First-principles data

When tetragonal Sc$_{2}$S [P4/nmm] is calculated with r²SCAN, the site magnetic moment (max.) is 0.18 Bohr magnetons, the saturation magnetisation μ_0M_s is 0.07 T, the absolute spin polarisation at the Fermi level is 11 % and the FM stabilisation energy against the most favourable competing order is 13 meV per magnetic atom.
We ran r2SCAN+rVV10 with HSE06 band edges on a substitutional sulfur impurity at the fluorine site in monoclinic C$_{20}$H$_{4}$F$_{10}$O$_{6}$ [P2$_{1}$/c] (Wyck. 4e, frac. coords [0.46, 0.09, 0.85]) and found that its number of unpaired electrons (q = +1) is 0.00, its number of unpaired electrons (q = 0) is 1 and its number of unpaired electrons (q = -1) is 0.00.
When SnSe2 on ZrNCl is calculated with HSE06 with r2SCAN's spin-orbit shift, the calculated band gap of ZrNCl is 2.881 eV and the calculated band gap of SnSe$_{2}$ is 1.452 eV.
We ran PBEsol+U on EuZrS3 [Pnma] (remark: without LO-TO splitting) and found that its highest Γ-point phonon frequency is 407 cm-1.
When monoclinic Na$_{2}$MnZr$_{2}$Se$_{6}$ [C2/m] is calculated with r2SCAN+rVV10, the Weiss constant θ is -23 K.
When orthorhombic NiAg [Pmma] is calculated with MACE-MPA-0 (machine-learned potential), the min. optical phonon freq. at Γ (imag. as negative) is 67.06 cm-1.
We ran r²SCAN on orthorhombic Zr$_{2}$Cu$_{2}$Al [Cmmm] and found that its electric field gradient (EFG) V$_{zz}$ at zirconium nuclei is -2.16 ×10²¹ V/m², its quadrupole asymmetry parameter for zirconium is 0.58, its size of the Zr NMR quadrupolar coupling C$_{Q}$ is 9.19 MHz, its frequency of the uppermost Zr NQR line is 2.61 MHz, its electric field gradient (EFG) V$_{zz}$ at copper nuclei is 4.96 ×10²¹ V/m² and its quadrupole asymmetry parameter for copper is 0.23.
When trigonal Ga$_{5}$Al$_{3}$P$_{8}$ [P3m1] is calculated with GFN1-xTB (tight binding), the min. optical phonon freq. at Γ (imag. as negative) is 35.59 cm-1.
We ran r2SCAN+rVV10 on Ta$_{3}$N$_{5}$(001) (Cmcm) with a Bi$_{2}$In$_{4}$S$_{9}$(101) (P2$_{1}$/m) overlayer and found that its work of separation is 1.04 J/m^2, its closest atomic contact across the interface is 2.53 Å and its interface dipole barrier is -0.198 eV.
We ran HSE06 on monoclinic NaPb$_{2}$ScCl$_{8}$ [P2/m] and found that its calculated lowest direct bandgap is 4.26 eV, its calculated energy gap including spin-orbit interaction is 3.82 eV and its calculated lowest direct energy gap with spin–orbit effects is 3.82 eV.
We ran PBEsol on SrRh2As2 [P21/c] and found that its (1/ρ)(dρ/dT) at 300 K is 0.35 % per K, its specific electrical resistance at 77 K is 12 μΩ·cm, its ρ$_{wire}$ (8 nm, 300 K, best of three axes) is 58 μΩ·cm, its current-weighted carrier mean free path ℓ (300 K) is 5.2 nm, its transport relaxation time τ$_{tr}$ (Drude model, 300 K) is 12 fs and its κ$_{el}$ at 300 K from the Wiedemann–Franz relation is 11 W/m·K.
We ran PBEsol on ZnHg4Se2Te3 [I-4m2] (on the lattice of CdHg4Se2Te3) and found that its bulk modulus K is 38 GPa.
We ran r²SCAN on N on O's site next to Si on Hf's site in HfO2 [Pca21] and found that its binding energy E$_{b}$ for (N$_\text{O}$-Si$_\text{Hf}$)[3+] formed from N$_\text{O}$[3+] + Si$_\text{Hf}$[0] (positive if bound) is 2.26 eV, its binding energy E$_{b}$ for (N$_\text{O}$-Si$_\text{Hf}$)[1+] formed from N$_\text{O}$[1+] + Si$_\text{Hf}$[0] (positive if bound) is 1.28 eV and its binding energy E$_{b}$ for (N$_\text{O}$-Si$_\text{Hf}$)[1−] formed from N$_\text{O}$[1−] + Si$_\text{Hf}$[0] (positive if bound) is 0.36 eV.
We ran MS0 on TiNb [Pm-3m] (remark: doubtful: it includes the strain energy of another functional's geometry) and found that its E$_{f}$ is 0.10 eV atom⁻¹.
We ran HSE06 on the cubic La$_{3}$YO$_{6}$(110) surface [Ia$\bar{3}$] (terminated by LaO$_{3}$ over 2 La, from the bulk band edges) and found that its VBM depth below vacuum is 4.70 eV.
We ran r²SCAN on tetragonal Ca$_{2}$Ag$_{3}$Ga$_{4}$Al [P$\bar{4}$m2] and found that its ε$_{1}$ at 633 nm is -7.5 and its dielectric loss factor ε″ at 633 nm wavelength is 9.8.